Calculated properties

When trigonal As1 Cl1 Te1 [P3m1, #156] is calculated with r²SCAN+rVV10, the vibrational free energy (50 K) is 22 meV/atom, the vibrational free energy (100 K) is 16 meV/atom, the vibrational free energy (200 K) is -9 meV/atom, the vibrational free energy (298 K) is -46 meV/atom, the vibrational free energy (600 K) is -204 meV/atom and the vibrational free energy (1000 K) is -473 meV/atom.

When rhombohedral K1 La1 O2 [R-3m, #166] is calculated with r2SCAN, the vibrational free energy (50 K) is 40 meV/atom, the vibrational free energy (100 K) is 37 meV/atom, the vibrational free energy (200 K) is 21 meV/atom, the vibrational free energy (298 K) is -4 meV/atom, the vibrational free energy (600 K) is -123 meV/atom and the vibrational free energy (1000 K) is -340 meV/atom.

We ran r²SCAN+U on monoclinic Al2 O7 V2 [C2/c, #15] and found that its vibrational free energy (50 K) is 81 meV/atom, its vibrational free energy (100 K) is 80 meV/atom, its vibrational free energy (200 K) is 73 meV/atom, its vibrational free energy (298 K) is 60 meV/atom, its vibrational free energy (600 K) is -13 meV/atom and its vibrational free energy (1000 K) is -162 meV/atom.

We ran r2SCAN on orthorhombic LaGaO3 [Pnma] and found that its vibrational free energy (50 K) is 58 meV/atom, its vibrational free energy (100 K) is 56 meV/atom, its vibrational free energy (200 K) is 46 meV/atom, its vibrational free energy (298 K) is 28 meV/atom, its vibrational free energy (600 K) is -66 meV/atom and its vibrational free energy (1000 K) is -247 meV/atom.

We ran r²SCAN+U on triclinic Co2 Cu1 O8 P2 [P-1, #2] and found that its vibrational free energy (50 K) is 87 meV/atom, its vibrational free energy (100 K) is 85 meV/atom, its vibrational free energy (200 K) is 78 meV/atom, its vibrational free energy (298 K) is 64 meV/atom, its vibrational free energy (600 K) is -11 meV/atom and its vibrational free energy (1000 K) is -163 meV/atom.

We ran r2SCAN on Ca2MgBiN [P4/mmm] and found that its vibrational free energy (50 K) is 38 meV/atom, its vibrational free energy (100 K) is 35 meV/atom, its vibrational free energy (200 K) is 18 meV/atom, its vibrational free energy (298 K) is -8 meV/atom, its vibrational free energy (600 K) is -132 meV/atom and its vibrational free energy (1000 K) is -354 meV/atom.

When La3PtO7 [Cmcm] is calculated with r2SCAN, the vibrational free energy (50 K) is 53 meV/atom, the vibrational free energy (100 K) is 51 meV/atom, the vibrational free energy (200 K) is 38 meV/atom, the vibrational free energy (298 K) is 17 meV/atom, the vibrational free energy (600 K) is -87 meV/atom and the vibrational free energy (1000 K) is -280 meV/atom.

We ran r2SCAN on scheelite-type YVO4 [I4_1/a, #88] and found that its vibrational free energy (50 K) is 73 meV/atom, its vibrational free energy (100 K) is 71 meV/atom, its vibrational free energy (200 K) is 63 meV/atom, its vibrational free energy (298 K) is 48 meV/atom, its vibrational free energy (600 K) is -33 meV/atom and its vibrational free energy (1000 K) is -195 meV/atom.

When rhombohedral Ba3 O6 W1 [R-3, #148] is calculated with r2SCAN, the vibrational free energy (50 K) is 51 meV/atom, the vibrational free energy (100 K) is 48 meV/atom, the vibrational free energy (200 K) is 33 meV/atom, the vibrational free energy (298 K) is 10 meV/atom, the vibrational free energy (600 K) is -101 meV/atom and the vibrational free energy (1000 K) is -305 meV/atom.

We ran r²SCAN+rVV10 on rhombohedral Cu1 Sc1 Te2 [R3m, #160] and found that its vibrational free energy (50 K) is 24 meV/atom, its vibrational free energy (100 K) is 18 meV/atom, its vibrational free energy (200 K) is -6 meV/atom, its vibrational free energy (298 K) is -41 meV/atom, its vibrational free energy (600 K) is -194 meV/atom and its vibrational free energy (1000 K) is -456 meV/atom.

We ran r2SCAN on monoclinic Cd1 O7 S2 [P2_1/c, #14] and found that its vibrational free energy (50 K) is 94 meV/atom, its vibrational free energy (100 K) is 91 meV/atom, its vibrational free energy (200 K) is 80 meV/atom, its vibrational free energy (298 K) is 63 meV/atom, its vibrational free energy (600 K) is -20 meV/atom and its vibrational free energy (1000 K) is -181 meV/atom.

When FeAs2O6 [C2/m] is calculated with r²SCAN+U, the vibrational free energy (50 K) is 82 meV/atom, the vibrational free energy (100 K) is 81 meV/atom, the vibrational free energy (200 K) is 75 meV/atom, the vibrational free energy (298 K) is 63 meV/atom, the vibrational free energy (600 K) is -7 meV/atom and the vibrational free energy (1000 K) is -152 meV/atom.

When Mg2SbN [P63/mmc] is calculated with r2SCAN, the vibrational free energy (50 K) is 52 meV/atom, the vibrational free energy (100 K) is 49 meV/atom, the vibrational free energy (200 K) is 34 meV/atom, the vibrational free energy (298 K) is 11 meV/atom, the vibrational free energy (600 K) is -99 meV/atom and the vibrational free energy (1000 K) is -301 meV/atom.

When monoclinic S2 Zr1 [P2_1/m, #11] is calculated with r2SCAN, the vibrational free energy (50 K) is 42 meV/atom, the vibrational free energy (100 K) is 40 meV/atom, the vibrational free energy (200 K) is 26 meV/atom, the vibrational free energy (298 K) is 3 meV/atom, the vibrational free energy (600 K) is -108 meV/atom and the vibrational free energy (1000 K) is -315 meV/atom.

When trigonal F9 Ir2 Ni1 [P321, #150] is calculated with r²SCAN+U, the vibrational free energy (50 K) is 54 meV/atom, the vibrational free energy (100 K) is 52 meV/atom, the vibrational free energy (200 K) is 39 meV/atom, the vibrational free energy (298 K) is 19 meV/atom, the vibrational free energy (600 K) is -83 meV/atom and the vibrational free energy (1000 K) is -276 meV/atom.

When monoclinic Ca5 O6 Sr1 [C2/m, #12] is calculated with r2SCAN, the vibrational free energy (50 K) is 52 meV/atom, the vibrational free energy (100 K) is 51 meV/atom, the vibrational free energy (200 K) is 42 meV/atom, the vibrational free energy (298 K) is 24 meV/atom, the vibrational free energy (600 K) is -70 meV/atom and the vibrational free energy (1000 K) is -252 meV/atom.

We ran r2SCAN on BaRhIrO6 [P312] and found that its vibrational free energy (50 K) is 65 meV/atom, its vibrational free energy (100 K) is 62 meV/atom, its vibrational free energy (200 K) is 50 meV/atom, its vibrational free energy (298 K) is 31 meV/atom, its vibrational free energy (600 K) is -63 meV/atom and its vibrational free energy (1000 K) is -244 meV/atom.

When monoclinic Au1 O3 Y1 [P2_1/m, #11] is calculated with r2SCAN, the vibrational free energy (50 K) is 63 meV/atom, the vibrational free energy (100 K) is 61 meV/atom, the vibrational free energy (200 K) is 51 meV/atom, the vibrational free energy (298 K) is 33 meV/atom, the vibrational free energy (600 K) is -58 meV/atom and the vibrational free energy (1000 K) is -234 meV/atom.

We ran r2SCAN on tetragonal Mg1 O6 Sb2 [P4_2/mnm, #136] and found that its vibrational free energy (50 K) is 77 meV/atom, its vibrational free energy (100 K) is 77 meV/atom, its vibrational free energy (200 K) is 70 meV/atom, its vibrational free energy (298 K) is 58 meV/atom, its vibrational free energy (600 K) is -14 meV/atom and its vibrational free energy (1000 K) is -164 meV/atom.

When monoclinic Mn1 O8 Re2 [C2/m, #12] is calculated with r²SCAN+U+rVV10, the vibrational free energy (50 K) is 72 meV/atom, the vibrational free energy (100 K) is 69 meV/atom, the vibrational free energy (200 K) is 55 meV/atom, the vibrational free energy (298 K) is 34 meV/atom, the vibrational free energy (600 K) is -66 meV/atom and the vibrational free energy (1000 K) is -252 meV/atom.

When cubic Bi1 La1 Ni1 [F-43m, #216] is calculated with r2SCAN, the vibrational free energy (50 K) is 18 meV/atom, the vibrational free energy (100 K) is 11 meV/atom, the vibrational free energy (200 K) is -17 meV/atom, the vibrational free energy (298 K) is -57 meV/atom, the vibrational free energy (600 K) is -224 meV/atom and the vibrational free energy (1000 K) is -507 meV/atom.

When ZrMo2O8 [C2/m] is calculated with r²SCAN+rVV10, the vibrational free energy (50 K) is 71 meV/atom, the vibrational free energy (100 K) is 69 meV/atom, the vibrational free energy (200 K) is 58 meV/atom, the vibrational free energy (298 K) is 40 meV/atom, the vibrational free energy (600 K) is -51 meV/atom and the vibrational free energy (1000 K) is -226 meV/atom.

When wurtzite GaSb [P6_3mc, #186] is calculated with r²SCAN+rVV10, the vibrational free energy (50 K) is 26 meV/atom, the vibrational free energy (100 K) is 21 meV/atom, the vibrational free energy (298 K) is -37 meV/atom, the vibrational free energy (600 K) is -186 meV/atom and the vibrational free energy (1000 K) is -443 meV/atom.

We ran r2SCAN on tetragonal Ca1 Mg6 O8 Zn1 [P4/mmm, #123] and found that its vibrational free energy (50 K) is 66 meV/atom, its vibrational free energy (100 K) is 65 meV/atom, its vibrational free energy (200 K) is 59 meV/atom, its vibrational free energy (298 K) is 46 meV/atom, its vibrational free energy (600 K) is -32 meV/atom and its vibrational free energy (1000 K) is -190 meV/atom.